Computed values

At the DFT (r2SCAN) level, tetragonal Sr₂Cu₃AuAs₄ (#115) shows a bare Drude plasma energy of 4.33 eV, a smallest principal Drude plasma energy ħω_p of 2.45 eV, a lowest plasmon excitation energy of 14.43 eV, a solar absorptance at zero transmittance of 49 %, a visible light transmittance of a 10 nm film of 41 % and an energy width ΔE of the hyperbolic window of 0.23 eV.
According to DFT (r2SCAN), the (101) surface of Na2HgF6 (Pnnm) has an E_surf of 0.1 J/m^2.
At the HSE06+SOC level, electrons in BiIn3S6 (P21/m) shows a thermoelectric power (TEP) at 300 K with doping of 1e+18 per cubic centimetre of -556 μV K⁻¹, a thermoelectric power (TEP) at 300 K with doping of 1e+19 per cubic centimetre of -358 μV K⁻¹ and a thermoelectric power (TEP) at 300 K with doping of 1e+20 per cubic centimetre of -164 μV K⁻¹.
According to DFT (r2SCAN), YB3O6 (Pca21) has an energy above the convex hull of 18 meV/atom, a cohesive energy of the solid of 6.92 eV/atom and a ρ_calc of 4.27 g/cm3.